1. Pd(111) on rock salt-structured TiN(110): r2SCAN+rVV10 interfacial cleavage energy 3.69 J/m², effective work of adhesion min(W_sep, 2γ_metal) 3.69 J/m², contact angle θ 17 °, interlayer distance at the interface 2.06 Å
2. MnPt (P4/mmm): DFT (r2SCAN) bulk modulus K 182 GPa